DFT results

1. PbCuScS3 in Cmcm: r2SCAN meta-GGA energy above the hull (EAH) 0.0 meV per atom, cohesive energy 4.49 eV atom⁻¹, mass density 5.71 g cm⁻³, SOC-corrected formation energy -1.173 eV atom⁻¹
2. Ba3As4 in Fdd2: r²SCAN+rVV10 excess energy of the non-polar reference phase over the polar crystal 222 meV per atom
3. ZnFeSiO4·H2O in Cc: HSE06 hybrid DFT calculated electronic band gap 2.97 eV
4. La2Ni3MnPb4 in P-4m2: MS-B86bl (remark: not the ground state) mean density of states in a window of roughly ±0.2 eV centred on E_F 0.628 states/eV per atom, largest local magnetic moment (spin contribution) 3.989 μ_B